Computed values

Compound, Space group, System, Theory, Result
intermetallic Y2IrCu3Ga4, P-4m2, -, r²SCAN, absorption cross section per unit volume of a small sphere in water from 400 to 700 nm 22 μm²/μm³; absorption cross section per unit volume of a small sphere in water from 700 to 1350 nm 4.8 μm²/μm³
Cu2CdSiS4, I-42m, -, GGA-PBEsol, formation energy per atom -0.6 eV/atom
Ag2HgSnTe2S2, C2, electrons in the conduction band, HSE06 + spin-orbit coupling, thermoelectric power (TEP) at 300 K with doping of 1e+18 per cubic centimetre -206 μV K⁻¹; thermoelectric power (TEP) at 300 K with doping of 1e+19 per cubic centimetre -69 μV K⁻¹; thermoelectric power (TEP) at 300 K with doping of 1e+20 per cubic centimetre -31 μV K⁻¹
Am2O2(CO3), Cmcm, -, HSE, theoretical band gap E_g 2.9 eV